Simulation summary

Crystal & Symmetry & Theory & Position of the strongest Raman peak [cm⁻¹] & Area percentage of the strongest Raman peak & Absolute Raman scattering efficiency of the strongest line [×10⁻⁹ per cm per sr] & Spectrally integrated Raman efficiency (all bands) [×10⁻⁹ per cm per sr] & Orientationally averaged clamped-ion permittivity \\
\hline
monoclinic CoNbO$_{4}$ & C2/m & r2SCAN+U and r2SCAN & 533 & 18 & 2100 & 12000 & 5.79 \\